First-principles data

monoclinic BrFr2I4Li3 [C2/m, monoclinic]
functional: PET-MAD-S 1.6+D3(BJ) (machine-learned potential)
formation enthalpy: -1.77 eV/atom

trigonal EuFeO6Te [P-31c, trigonal]
functional: r2SCAN+U
formation enthalpy: -2.00 eV/atom

SrLaCu2AmO6 [I4mm]
functional: DFT (r2SCAN)
formation enthalpy: -2.41 eV/atom

orthorhombic Ba2GaS5Y [Cmc21, orthorhombic]
functional: r2SCAN+rVV10
formation enthalpy: -2.07 eV/atom

rutile-type H2Mg
functional: BEEF-vdW, with its ensemble's spread
formation enthalpy: -0.20 eV/atom
measured: formation enthalpy = -74.5 kJ/mol (rutile type, 298 K)

chalcopyrite CuAlSe2 [I-42d]
functional: DFT (r2SCAN)
formation enthalpy: -0.76 eV/atom

TiP-type CMo
functional: r2SCAN+rVV10
formation enthalpy: 0.04 eV/atom
measured: CMo (simple hexagonal, P-6m2): formation enthalpy = -8.4 kJ/mol, or -0.0435 eV/atom (298 K)

cubic Cu3LaO12Ti4 [Im-3, cubic]
functional: r2SCAN+U
formation enthalpy: -2.67 eV/atom

tetragonal Cr6Ga4Pd [P4/mmm, tetragonal]
functional: DFT (r2SCAN)
formation enthalpy: -0.14 eV/atom

rhombohedral Al4As4SeZn [R3m, rhombohedral]
functional: hybrid DFT (HSE06)
formation enthalpy: -0.67 eV/atom

sigma-phase Nb2Pt
functional: DFT (r2SCAN)
formation enthalpy: -0.54 eV/atom

cubic CrMnSiV [F-43m, cubic]
functional: DFT (PBEsol)
formation enthalpy: -0.44 eV/atom

orthorhombic HNi4Si6Zn2 [Cmm2, orthorhombic], NM calculation
functional: DFT (r2SCAN)
formation enthalpy: -0.21 eV/atom

tetragonal CrMg6NiO8 [P4/mmm, tetragonal]
functional: r2SCAN+U
formation enthalpy: -2.64 eV/atom

tetragonal IrNiTiZn [I-4m2, tetragonal]
functional: DFT (r2SCAN)
formation enthalpy: -0.61 eV/atom

orthorhombic AsLu6S4 [Cmcm, orthorhombic]
functional: DFT (PBEsol)
formation enthalpy: -1.69 eV/atom

tetragonal Al3Au4Ca2Sn [P-4m2, tetragonal]
functional: DFT (r2SCAN)
formation enthalpy: -0.64 eV/atom

BaCuSnAs2 [C2/m]
functional: r2SCAN+rVV10
formation enthalpy: -0.57 eV/atom

rhombohedral As3Cd2KMg2 [R-3m, rhombohedral]
functional: mBEEF
formation enthalpy: -0.56 eV/atom

orthorhombic Br5Rb2Sb [Pnma, orthorhombic]
functional: r2SCAN+rVV10
formation enthalpy: -1.37 eV/atom

hexagonal AsTe3Ti3 [P63/m, hexagonal]
functional: r2SCAN+rVV10
formation enthalpy: -0.93 eV/atom

tetragonal AuBrI2K [I4/mmm, tetragonal]
functional: r2SCAN+rVV10
formation enthalpy: -0.76 eV/atom

orthorhombic Al5Ga3Sr2 [Ibam, orthorhombic]
functional: DFT (r2SCAN)
formation enthalpy: -0.38 eV/atom

tetragonal AsCaNi2Si [I4mm, tetragonal]
functional: DFT (r2SCAN)
formation enthalpy: -0.71 eV/atom

trigonal AgF6PtRb [P312, trigonal]
functional: DFT-LDA
formation enthalpy: -1.82 eV/atom

orthorhombic C2Cr2Sc [Fddd, orthorhombic]
functional: DFT (r2SCAN)
formation enthalpy: -0.24 eV/atom

trigonal Br6CsKMo [P312, trigonal]
functional: r2SCAN+U+rVV10
formation enthalpy: -1.22 eV/atom

Zr2InAl [I-4m2]
functional: DFT (r2SCAN)
formation enthalpy: -0.40 eV/atom

Ti3CuN2 [P63/mmc]
functional: DFT-LDA
formation enthalpy: -1.47 eV/atom

Al6BiSbTe4 [P4/nmm], 2 + 2 superlattice
functional: BEEF-vdW
remark: doubtful: it includes the strain energy of another functional's geometry
formation enthalpy: -0.05 eV/atom

tetragonal CoErGa5 [P4/mmm, tetragonal]
functional: DFT (r2SCAN)
formation enthalpy: -0.46 eV/atom

WO3 [Pnma]
functional: DFT (r2SCAN)
formation enthalpy: -2.23 eV/atom
measured: WO3 (yellow, P21/c): formation enthalpy = -840 kJ/mol (298 K)